DFT results

Task: estimate the DFT-PBEsol result for Hf2Ta3NbN6 in P-6m2, #187.
Answer: C33 649.4 GPa, C44 175.5 GPa, isotropic Poisson ratio (VRH) 0.246, longitudinal wave velocity of the polycrystalline aggregate 6.541 km/s, transverse wave speed cT in a polycrystalline solid 3.794 km/s and Debye temperature ΘD from the average sound velocity 568.4 K

Task: estimate the DFT-HSE06 result for Li2CoF5 in C2/c, #15.
Answer: largest unsigned sphere-projected magnetic moment among cobalt sites 3.17 μB and largest unsigned sphere-projected magnetic moment among fluorine sites 0.14 μB

Task: estimate the DFT-r2SCAN result for Cs2WO2S2 in C2/c (-2.25% biaxial strain in the (001) plane) (remark: doubtful: two programs disagree under PBEsol).
Answer: cell length c 10.13 Å

Q: What does DFT-r2SCAN give for CaRh2O6 in P-31m, #162?
A: The bulk modulus B is 109 GPa.

Task: estimate the DFT-r2SCAN result for Ag2Ga8Al in C2/m.
Answer: number of 4d electrons per silver atom in filled states 9.7, silver 4d band centre (filled states only, Fermi level at zero) -5.62 eV, number of 4s electrons per gallium atom in filled states 1.1, gallium 4s band centre (filled states only, Fermi level at zero) -5.97 eV, number of 4p electrons per gallium atom in filled states 2.0 and gallium 4p band centre (filled states only, Fermi level at zero) -3.83 eV

Task: estimate the DFT-r2SCAN result for HfTi2Ag in P4/mmm, #123.
Answer: E_f 0.0 eV per atom

Task: estimate the r2SCAN+D3(BJ) result for BaAu2AgZn2 in C2/m, #12.
Answer: density of states within about 0.4 eV of the Fermi energy 0.343 states/eV per atom

Q: What does DFT-HSE06 give for HfSnO3 in R-3, #148?
A: The calculated smallest direct band-gap energy Eg,dir is 4.11 eV, the bandgap calculated with spin–orbit coupling (SOC) is 3.02 eV and the calculated smallest direct gap including spin–orbit coupling (SOC) is 3.98 eV.

Task: estimate the DFT-r2SCAN result for CdSe in Fm-3m.
Answer: ε′(633 nm) 13 and absorptive part ε2 of the complex permittivity for 633 nm light 1.1

Task: estimate the r2SCAN+rVV10 result for Ni(001) on PtCoO2(11−20) (delafossite structure).
Answer: work of separation (WoS) 2.84 J m-2, work of adhesion (capped at twice the metal surface energy) 2.84 J m-2, contact angle θ 92 ° and equilibrium interface separation deq 1.81 Å

Q: What does DFT-r2SCAN give for ZrTcO4 in P-42_1m, #113?
A: The largest altermagnetic band splitting is 0.43 eV, the avg. altermagnetic splitting ΔE_avg is 0.100 eV and the energy of the lowest non-altermagnetic order relative to the lowest altermagnetic order is 0.8 meV per magnetic atom.

Q: What does r2SCAN+rVV10 give for C8H17NO2 in P2_1, #4?
A: The second-order elastic constant C46 is 1.3 GPa.